Computed values

Y3Sb [P42/n]
functional: r2SCAN meta-GGA
conventional cell volume (Z = 8): 961.0 Å³

TaSn3S4Se4 [P3m1]
functional: SCAN+rVV10
unit cell volume: 295.1 Å³
number of formula units Z: 1